Simulation summary

Ba2Be2ThO6 in C2/m was studied in r²SCAN, where its V/N equals 15.1 A^3/atom.